First-principles data

Compound	Space group	Case	Method	Remark	Result
Bi1 Ca4 O1 P1	I4mm	T/K = 300	DFT-r2SCAN	-	lattice thermal conductivity along the a axis within a single 100 nm grain 2.0 W m⁻¹ K⁻¹; κL ∥ b (within one 100 nm grain) 2.0 W m⁻¹ K⁻¹; grain-interior phonon thermal conductivity parallel to c at 100 nm grain size 1.2 W m⁻¹ K⁻¹
S2 Sn3 Te2	C2/m	-	r²SCAN+rVV10	metallic, and in good metals electrons carry most of the heat	B/G 2.08; longitudinal elastic wave velocity (vl) 3.26 km s⁻¹; transverse sound velocity 1.77 km s⁻¹; Debye velocity 1.97 km s⁻¹; Debye temperature (ΘD) 192 K; glass limit of κ_lat 0.40 W m⁻¹ K⁻¹
Cl6 Cu2 K1 Tl1	R-3	-	r²SCAN+rVV10	-	energy above the ground-state hull 118 meV atom⁻¹; atomization energy per atom 3.03 eV atom⁻¹; crystal density 3.63 g/cm3; ΔHf (incl. SOC) -1.077 eV atom⁻¹
Al1 Ir1 Rh1 Ti1	Imm2	-	MACE-MPA-0 (machine-learned potential)	-	average volume per atom 14.4 Å^3/atom
trirutile-type Li2MoF6	P42/mnm	-	r²SCAN+U+rVV10	the magnetic order is undecided	highest magnetic moment on any atom 1.10 μB; Js 0.24 T; energy gain of the FM state over the most stable alternative spin configuration 0.0 meV per magnetic atom
Fe3 Ni1 Zr2	P63/mmc	neutral V_Ni, supercell size: 36 atoms	DFT-HSE06	doubtful: the run may have ended in a false, metastable or unconverged electronic or spin state	density of electronic states g(E) within roughly 0.4 eV on either side of the Fermi level 0.580 states/eV per atom; spin polarisation of the electronic states near the Fermi level 5.08 %; total magnetic moment per cell 1.028 μB; maximum local spin moment 2.982 μB
Cl6 I1 Nb3 S1	P3m1	-	r²SCAN+rVV10	-	calculated direct gap Eg,dir with spin-orbit coupling included 0.99 eV
Co8 Cr1 Hf3	R3m	-	DFT-r2SCAN	-	Drude plasma frequency 2.43 eV; vF,rms 1.77 ×10⁵ m/s; product of electrical resistivity ρ and carrier mean free path λ 16.9 ×10⁻¹⁶ Ω m²; min. plasma freq. 1.79 eV; ωp,max 2.70 eV; product of resistivity and electron mean free path along the most favourable axis 14.7 ×10⁻¹⁶ Ω m²
Ca1 Co4 La1 P4	P4/mmm	(101) face, film 14.2 angstroms in thickness	rMS-RPBEl	-	net magnetization 0.14 μB/atom
Al10 Gd1 Ru2	Cmcm	-	DFT-r2SCAN	-	C11 239 GPa; C12 59.7 GPa; C13 66.0 GPa; C22 267 GPa; C23 60.6 GPa; C33 229 GPa
hexagonal Ti2AlN(0001) grown on tetragonal MgGeP2(100)	-	-	r²SCAN+rVV10	this method failed a lab check: work of separation	ideal work of separation (W_sep) 3.27 J m⁻²
Ca1 Mn1 O6 Sr1 Ti1	P21	-	r²SCAN+U	-	C11 340 GPa; C12 113 GPa; C13 134 GPa; C22 339 GPa; C23 106 GPa; C33 329 GPa
Ir1 Sr2 Zn7	P-4m2	Mössbauer hyperfine parameters of 193Ir	DFT-r2SCAN	-	δ(Ir) relative to metallic Ir 0.43 mm/s
S3 Sn1 Sr2	C2/c	(001) face, film 15.9 angstroms in thickness	r²SCAN+rVV10	-	surface ionization potential (IP) 3.68 eV
tetragonal EuVO4	I41/amd	-	r²SCAN shifted to the HSE06 gap	-	refractive index n (λ → ∞) 1.96; optical permittivity ε_opt 3.85; RI at 589 nm 2.00; Δn(λ → ∞) 0.180; Δn(589 nm) 0.206; νd 28
Mn1 Ni1 Si1	Pnma	-	DFT-r2SCAN	-	crystal density 6.56 g/cm3; energy relative to competing phases -70 meV atom⁻¹; atomization energy per atom 4.71 eV atom⁻¹; density of states at the Fermi level 0.24 per eV per atom
Ag2 Te3 Zr1	C2/m	(20-1) face, top layer Te, then Te and Zr, from the bulk band edges	DFT-HSE06	-	surface ionization potential (IP) 5.26 eV
Mg3VO4	Pm-3m	-	r²SCAN+SOC	-	V orbital moment for magnetization along the a axis -0.022 μB
Ag2SO3	P21/c	electrons	r²SCAN+SOC	-	thermopower at 900 K for a doping level of 1e+18 cm⁻³ -760 uV/K; thermopower at 900 K for a doping level of 1e+19 cm⁻³ -562 uV/K; thermopower at 900 K for a doping level of 1e+20 cm⁻³ -363 uV/K; thermopower at 900 K for a doping level of 1e+21 cm⁻³ -164 uV/K
As1 Sc2 Se1	Pmmn	-	DFT-r2SCAN	-	average volume per atom 20.5 Å^3/atom
Li4 O6 Rh1 Zr1	C2	-	DFT-r2SCAN	-	DOS effective mass md* of the conduction band 9.5 m_0; NC (300 K) 7.4e+20 per cm³; energy separation to the next conduction band of the same spin 2.34 eV; energy separation to the opposite-spin conduction band minimum 2.05 eV; effective hole mass 4.9 m_0; mdh* 4.1 m_0
Ca2 Na1 O1 Sb1	P4/mmm	-	DFT-r2SCAN	-	VB1–VB2 splitting 0.00 eV
Al1 Cs3 F8 Rb3	R-3m	-	DFT-r2SCAN	-	ρλ along the worst axis 292 ×10⁻¹⁶ Ω m²; degree of spin polarization of the current -6 %
Ca4 Ge1 Si1	R-3m	CB electrons	r²SCAN+SOC	The undoped crystal's own electrons and holes change the coefficient by 10 μV/K or more up to 10¹⁸ per cm³ at 600 K and up to 10¹⁹ at 900 K, and the second set's often at heavier doping and lower temperature too. Those values hang on the gap, and on giving electrons and holes the same relaxation time. r2SCAN usually makes a gap too narrow	thermopower at 300 K for a doping level of 1e+18 cm⁻³ -487 uV/K; thermopower at 300 K for a doping level of 1e+19 cm⁻³ -292 uV/K; thermopower at 300 K for a doping level of 1e+20 cm⁻³ -122 uV/K; thermopower at 300 K for a doping level of 1e+21 cm⁻³ -36 uV/K
Au4 Cs3	Immm	-	Eliashberg theory (on r²SCAN's linear response, with PBEsol's spin-orbit correction)	-	Sommerfeld coefficient γ (r2SCAN, SOC-corrected where applicable) 3.30 mJ/(mol K²); superconducting transition temperature from anisotropic Eliashberg theory in r2SCAN, including any correction for spin-orbit coupling 0.0 K; λe-ph 0.24; r2SCAN superconducting transition temperature from isotropic Eliashberg theory including any spin-orbit correction 0.0 K; λ⟨ω²⟩ (r2SCAN, with any SOC correction) 11 meV²; ωln 5.86 meV
In1 Mg3 Sc4	I4/mmm	-	DFT-r2SCAN	-	density of states at the Fermi level 0.69 per eV per atom
amorphous As13Se48Te39	-	-	r²SCAN+rVV10	a learned potential made the glass; its conductivities tend to be high	Cahill-Pohl minimum thermal conductivity at 300 K 0.23 W m⁻¹ K⁻¹; high-temperature limit of the Cahill-Pohl minimum thermal conductivity 0.24 W m⁻¹ K⁻¹; longitudinal sound velocity 2.09 km s⁻¹; shear wave speed 1.10 km s⁻¹
Au1 Br3 Rb1	C2/m	CB electrons	r²SCAN+SOC	The undoped crystal's own electrons and holes change the coefficient by 10 μV/K or more up to 10¹⁹ per cm³ at 600 K and up to 10¹⁹ at 900 K, and the second set's often at heavier doping and lower temperature too. Those values hang on the gap, and on giving electrons and holes the same relaxation time. r2SCAN usually makes a gap too narrow. HSE06 gives these bands a gap of 0.76 eV	thermopower at 900 K for a doping level of 1e+18 cm⁻³ -90 uV/K; thermopower at 900 K for a doping level of 1e+19 cm⁻³ -183 uV/K; thermopower at 900 K for a doping level of 1e+20 cm⁻³ -162 uV/K; thermopower at 900 K for a doping level of 1e+21 cm⁻³ -54 uV/K
Sr2Pt4Sb3As	P-4m2	-	DFT-r2SCAN	-	density of states at the Fermi level 0.47 per eV per atom
α-quartz SiO2	P3221	nearest-neighbor S_O–V_Si pair	DFT-HSE06	the host may rearrange around v_Si(-2)	pairing energy (energy cost of separating the pair) for (S_O–V_Si)^{2-} formed from S_O^{0} + V_Si^{2-} 4.42 eV
Pd5 Se8	F-43m	-	DFT-r2SCAN	-	rate of change of the top mode's frequency with pressure 3.5 cm-1/GPa; mode Grüneisen parameter γ(ω_max) 0.91; minimum mode Grüneisen parameter γ_min (ω ≥ 50 cm-1) -0.6; B0 62 GPa
Cr1 O6 Te1 Y1	P-31c	-	DFT-r2SCAN	-	E_f -2.35 eV atom⁻¹